We ran WC on PbS2 [Pnnm, #58] and found that its theoretical energy band gap is 0.51 eV.

We ran DFT-r2SCAN on Ga2RuSc8 [C2/m, #12] and found that its Sc 3d contribution to N(E_F) in states per eV per Sc atom is 0.79, its Ru 4d contribution to N(E_F) in states per eV per Ru atom is 0.15, its Ga 4s contribution to N(E_F) in states per eV per Ga atom is 0.013 and its Ga 4p contribution to N(E_F) in states per eV per Ga atom is 0.18.

We ran DFT-r2SCAN on Au3Pd3Fe2 [Pmmm, #47] and found that its Fermi-level density of states is 0.37 per eV per atom.

When Pd5La3Si [Imma, #74] is calculated with DFT-r2SCAN, the modulus of elasticity in shear is 26 GPa and the modulus of elasticity in tension is 71 GPa.

We ran DFT-HSE06 on Ba2Ag2ZnO2Se2 [I4/mmm] and found that its theoretical energy band gap is 1.40 eV.

We ran r2SCAN+rVV10 on NiNb2Se4S2 [C2/m, #12] and found that its average atomic basin volume of nickel from Bader analysis is 12.7 Å³, its average atomic basin volume of niobium from Bader analysis is 12.6 Å³, its average atomic basin volume of selenium from Bader analysis is 26.1 Å³ and its average atomic basin volume of sulfur from Bader analysis is 23.4 Å³.

When VFePt2 [P4/mmm] is calculated with DFT-r2SCAN (remark: metallic, and in good metals electrons carry most of the heat), the ratio of bulk to shear moduli (K/G) is 1.77, the v_l is 5.06 km s⁻¹, the sound velocity v_T (shear mode) is 2.87 km s⁻¹, the mean sound speed is 3.19 km s⁻¹, the θ_D is 393 K and the theoretical minimum κ_L is 1.0 W/(m·K).

We ran r2SCAN+U on VNi3Cs2F12 [R-3m, #166] and found that its distance between the nearest vanadium and fluorine atoms is 1.84 angstrom, its distance between the nearest nickel and fluorine atoms is 1.97 angstrom and its distance between the nearest cesium and fluorine atoms is 3.03 angstrom.

We ran HSE06 with spin–orbit coupling on InP/InAs0.9375P0.0625 on InP(110) and found that its conduction-band offset (InAs0.9375P0.0625 minus InP) is -0.362 eV, its valence-band offset (InP minus InAs0.9375P0.0625) is -0.596 eV, its theoretical E_g(InP) is 1.384 eV and its theoretical E_g(InAs0.9375P0.0625) is 0.426 eV.

We ran r2SCAN+rVV10 with HSE06 band edges on N-site O in FeOCl-type TiNI (in equilibrium with the competing phases the host would decompose into) (remark: further charges may be stable) and found that its defect formation energy ΔH_D,q (q = +1, E_F = E_V) is -0.47 eV.

We ran r2SCAN+D3(BJ)-ATM on C2CdN2Se2 [P21/c, #14] and found that its harmonic average of the effective mass of holes over crystal directions is 1.324 m0.

We ran r2SCAN shifted to the HSE06 gap on Ca5ZnO6 [C2/m] and found that its direct absorption onset at α = 1 μm⁻¹ is 5.16 eV, its theoretical absorption onset relative to the band gap is 0.01 eV, its direct absorption onset at α = 10 μm⁻¹ is 5.83 eV, its direct absorption coefficient at 589 nm is 0.00 per μm and its limiting efficiency of a 0.5-micrometre-thick solar cell based on the direct absorption spectrum is 0.0 %.

We ran DFT-r2SCAN on In2AgRh2Mg5 [P4/mbm, #127] and found that its Fermi-level density of states is 0.32 per eV per atom.

When LaAgMoWO8 [I-4] is calculated with DFT-PBEsol, the V/N is 13.7 Å3/atom.

When VWCN [Pm] is calculated with mTASK, the density of electronic states g(E) within roughly 0.2 eV on either side of the Fermi level is 0.092 states/eV per atom.

We ran DFT-r2SCAN on CrTi5Sb2 [I4/mcm, #140] and found that its total magnetic moment per atom is 0.00 μB per atom.

When Sn2OF2 [P42/nmc, #137] is calculated with DFT-r2SCAN, the tin 5s occupation number per atom is 1.7, the VBM-referenced center of mass of the occupied Sn 5s partial DOS is -4.18 eV, the tin 5p occupation number per atom is 1.0, the VBM-referenced center of mass of the occupied Sn 5p partial DOS is -3.84 eV, the oxygen 2p occupation number per atom is 5.0 and the VBM-referenced center of mass of the occupied O 2p partial DOS is -3.76 eV.

When LuZn3InO6 [R3m] is calculated with DFT-r2SCAN, the minimum optical phonon frequency ω_min at the Γ point (imaginary modes negative) is 47.58 1/cm, the ⟨ε_∞⟩ is 4.272 and the directionally averaged long-wavelength refractive index is 2.067.

We ran derived from perturbation theory for the dielectric response (r2SCAN) on Sn3CaTe4 [R3m, #160] and found that its refractive index for light polarised along the slowest principal axis is 5.70 and its mean Born dynamical charge on Sn is 6.71 e.

We ran DFT-r2SCAN on Al2Ag9Ca3 [Immm, #71] and found that its distance between the nearest silver and aluminum atoms is 2.69 angstrom, its shortest Ag–Ag bond length is 2.71 angstrom and its distance between the nearest calcium and silver atoms is 3.17 angstrom.

We ran r2SCAN+DMFT at 600 K with a fixed double counting on Ni2CuCa3N3 [Cccm, #66] (double counting: fixed, bands: r2scan, kelvin: 600) and found that its share of the density of states projected onto magnetic ions at the poorer gap edge in dynamical mean-field theory (0 if there is no gap or a wide band sets it) is 0.00 %.

When In5Ag2 [C2/m, #12] is calculated with SevenNet-0 (machine-learned potential) (remark: doubtful: it relaxed to a cell whose proportions differ from the given one's by over 8%), the heat of formation is 0.00 eV per atom.

We ran DFT-r2SCAN on La3OS2 [P-3m1, #164] and found that its heat of formation is -2.58 eV per atom.

When the vacancy–Sn complex (Vac_Ga–Sn_In) in ZnGaInO4 [P2/m, #10] (chemically ordered alloy) is calculated with DFT-HSE06 (remark: Sn_In–v_Ga(+2) can rearrange into a lower defect; the host may rearrange around Sn_In–v_Ga(+2)), the total spin moment for q = +2 is 2 Bohr magnetons.